PdSeO4 [C2/c], electrons by r2SCAN + spin-orbit coupling (remark: The undoped crystal's own electrons and holes change the coefficient by 10 μV/K or more up to 10¹⁸ per cm³ at 900 K, and the second set's often at heavier doping and lower temperature too. Those values hang on the gap, and on giving electrons and holes the same relaxation time. r2SCAN usually makes a gap too narrow. HSE06 gives these bands a gap of 3.26 eV) -> Seebeck coefficient at 900 K (doping 1e+18 per cm³) -832 μV/K, Seebeck coefficient at 900 K (doping 1e+19 per cm³) -644 μV/K, Seebeck coefficient at 900 K (doping 1e+20 per cm³) -446 μV/K, Seebeck coefficient at 900 K (doping 1e+21 per cm³) -246 μV/K
Nb2Rh2TlSb [I-42d, no. 122] by PET-OMAD-S (machine-learned potential) -> shear modulus (Hill average) 57.82 GPa, Young's modulus (Hill average) 154.5 GPa, elastic constant C11 232.4 GPa, elastic constant C12 120.2 GPa, elastic constant C13 117.8 GPa, elastic constant C33 236.0 GPa
a-Pr0.7Al0.3O1.5 on top of GaN by r2SCAN with hybrid band edges (remark: a learned potential made the glass; this method failed a lab check: barrier for electrons; 4f levels left out) -> electron barrier 1.749 eV
Tl2HgSiTe4 [I-42m], (001) surface, 10.5 Å film by r²SCAN (remark: doubtful: it includes the strain energy of another functional's geometry) -> surface energy 0.54 J/m²
LiMoS2 [P-1] by r²SCAN -> net moment 0.00 μB per atom
Pd2In2Bi [P4/mbm, no. 127] by r²SCAN -> states at the Fermi level 0.34 per eV per atom
Gd2S3-type Y2O3, Ca substituting for Y, 4c site (0.18, 0.25, 0.2) by HSE06 -> transition level above valence band (+1/-1) 0.77 eV, transition level below conduction band (+1/-1) 3.51 eV
LaRh2Ga2 [P4/nmm, no. 129] by r²SCAN -> unscreened plasma energy of free electrons 3.82 eV, least unscreened plasma energy over polarisations 2.78 eV, lowest plasmon 13.33 eV, sunlight absorbed by an opaque piece 40 %, daylight through a 10 nm film 23 %, width of hyperbolic range 0.00 eV
CaIr2GeSi [I4mm, no. 107] by r²SCAN -> mean Bader basin volume (Ca) 12.8 Å³, mean Bader basin volume (Ir) 22.2 Å³, mean Bader basin volume (Ge) 17.0 Å³, mean Bader basin volume (Si) 12.0 Å³
HfCoBN [P4/nmm] by r²SCAN (remark: metallic, and in good metals electrons carry most of the heat) -> bulk over shear modulus 1.85, longitudinal sound speed 6.57 km/s, transverse sound speed 3.68 km/s, mean sound speed 4.10 km/s, Debye temperature 568 K, minimum lattice thermal conductivity 1.7 W/(m K)
Ba5Ru2O9Br2 [P63/mmc], at 300 K by r²SCAN -> lattice thermal conductivity 1.2 W/(m K), isotopically pure lattice thermal conductivity 1.2 W/(m K), lattice thermal conductivity in 100 nm grains 1.1 W/(m K), lattice thermal diffusivity 0.73 mm²/s, isochoric heat capacity 1.67 MJ/(m³ K), heat capacity weighted anharmonic linewidth percent of frequency 2.6
Ni4Rh3Ir [C2/m, no. 12] by r²SCAN -> bulk modulus 234 GPa
La3SbSe6(021) slab [Cmc2_1, no. 36], terminated by 2 Se, with La beneath, from the bulk band edges by HSE06 -> surface ionization energy 5.71 eV
C5H6NO7V3 [P2_1, no. 4] by HSE06 -> calculated band gap 3.04 eV
BaTaVO6 [P3, no. 143], mobile holes (h⁺) by r2SCAN + spin-orbit coupling -> Seebeck coefficient at 300 K (doping 1e+18 per cm³) 615 μV/K, Seebeck coefficient at 300 K (doping 1e+19 per cm³) 418 μV/K, Seebeck coefficient at 300 K (doping 1e+20 per cm³) 236 μV/K, Seebeck coefficient at 300 K (doping 1e+21 per cm³) 133 μV/K
Pd3Au3Ga2 [P-62m, no. 189] by r²SCAN -> wavelength (dip in reflectance) 530 nm, reflectance (dip in reflectance) 46 %